rhombohedral LaZnPO (R$\bar{3}$m) by r2SCAN+D3(BJ) -> unit-cell volume (hexagonal axes, Z = 6) 437.3 Å³, volume per atom 18.22 Å³
monoclinic ordered InSe$_{0.5}$S$_{0.5}$ (Pm) by r2SCAN+D3(BJ) -> unit-cell volume (16 atoms) 450.5 Å³
rhombohedral As$_{2}$Ge$_{3}$S$_{3}$Te$_{3}$ (R3m) by r2SCAN+rVV10 -> unit-cell volume (hexagonal axes, Z = 3) 786.5 Å³, volume per atom 23.83 Å³
trigonal Ti$_{3}$Nb$_{3}$C$_{4}$ (P3m1) by r²SCAN -> unit-cell volume 128.3 Å³, number of formula units Z 1
tetragonal ordered BeMgSe$_{0.5}$Te$_{1.5}$ (P$\bar{4}$m2) by GGA-PBEsol -> unit-cell volume 205.6 Å³, number of atoms in the cell 8
orthorhombic La$_{6}$CoSi$_{3}$ (Immm) by r²SCAN -> unit-cell volume (40 atoms) 1105 Å³
tetragonal ordered Sc$_{0.5}$In$_{0.5}$N (P4/mmm) by GGA-PBEsol -> unit-cell volume (4 atoms) 47.76 Å³
rhombohedral Fe$_{3}$Ni$_{5}$ (R$\bar{3}$m) by MEAM (force field) -> unit-cell volume (hexagonal axes) 272.1 Å³, number of formula units Z 3
hcp Zr by LAK -> unit-cell volume (2 atoms) 49.77 Å³, volume per atom 24.89 Å³
CaO by PBE+D3(BJ) -> unit-cell volume (Z = 4) 109.4 Å³
Ba2TiRuO6 (Fm-3m) by r²SCAN -> unit-cell volume (40 atoms) 510.7 Å³
ordered Hf$_{0.5}$Zr$_{0.5}$O$_{2}$ (Pban) by PET-OMAD-S (machine-learned potential) -> unit-cell volume (12 atoms) 131.7 Å³
tetragonal Ba$_{2}$ZrPbO$_{6}$ (P4/mmm) by RPBE -> unit-cell volume (Z = 1) 163.5 Å³
trigonal Pb$_{2}$Hg$_{4}$S$_{3}$Te$_{3}$ (P3m1) by PET-MAD-S 1.6 (machine-learned potential) -> unit-cell volume 407.6 Å³, number of formula units Z 1, volume per atom 33.97 Å³
MnW6ReSe16 (Amm2) by r2SCAN+rVV10 -> unit-cell volume (48 atoms) 992.2 Å³
AlN by PET-MAD-S 1.6 (machine-learned potential) -> unit-cell volume (4 atoms) 41.63 Å³
cubic NaTaS$_{3}$ (Pm$\bar{3}$m) by SevenNet-l3i5 (machine-learned potential) -> unit-cell volume 112.5 Å³, number of formula units Z 1
triclinic KRb2Pb2Cl8 (P-1) by PET-MAD-S 1.6 (machine-learned potential) -> unit-cell volume 554.0 Å³, number of atoms in the cell 13
orthorhombic Zr$_{2}$Al$_{3}$ (Fdd2) by r²SCAN -> unit-cell volume (Z = 8) 744.0 Å³
Ta2Nb2C3N (P3m1) by PET-OMat-S (machine-learned potential) -> unit-cell volume (8 atoms) 89.42 Å³
orthorhombic La$_{3}$CuO$_{2}$S$_{3}$ (Pnma) by revPBE -> unit-cell volume 716.4 Å³, number of atoms in the cell 36, volume per atom 19.90 Å³
orthorhombic LiGdO$_{2}$ (Pnma) by r²SCAN -> unit-cell volume 206.7 Å³, number of formula units Z 4
tetragonal BaRu$_{2}$GeP (I4mm) by HSE -> unit-cell volume (10 atoms) 202.3 Å³
monoclinic Ba$_{2}$V$_{2}$O$_{7}$ (C2/m) by r²SCAN -> unit-cell volume 403.7 Å³, number of formula units Z 2